Sc3O [R-3c] / LDA / unit cell volume (hexagonal axes, Z = 6) 399.1 Å³
Hg5SeTe4 [R3m] / Stillinger-Weber (force field) / unit cell volume (hexagonal axes) 975.9 Å³ / number of formula units Z 3
TiMoCo6 [P-6m2] / MACE-MPA-0 (machine-learned potential) / unit cell volume 93.16 Å³ / number of formula units Z 1 / volume per atom 11.65 Å³
La2ZrIrP2O2 [P-4m2] / r2SCAN / unit cell volume (8 atoms) 150.3 Å³ / volume per atom 18.79 Å³
TiPt2 [Cmmm] / EAM (force field) / unit cell volume 188.0 Å³ / number of atoms in the cell 12
AlGaN2 [P3m1] / LDA / unit cell volume 87.18 Å³ / number of formula units Z 2 / volume per atom 10.90 Å³
orthorhombic perovskite FeTiO3 / r2SCAN+U / unit cell volume (Z = 4) 202.8 Å³
TlInI2 [Amm2] / r2SCAN+rVV10 / unit cell volume (Z = 2) 298.2 Å³
L12 Pd3Pt [Pm-3m] / PBEsol / unit cell volume 58.45 Å³ / number of atoms in the cell 4
InGaBi2 [P-4m2] / PET-OMat-S (machine-learned potential) / unit cell volume 116.4 Å³ / number of formula units Z 1 / volume per atom 29.10 Å³
Co3Rh4Pt [P-6m2] / r2SCAN / unit cell volume 105.4 Å³ / number of formula units Z 1
ScHfFe4 [F-43m] / PBEsol / unit cell volume 322.4 Å³ / number of formula units Z 4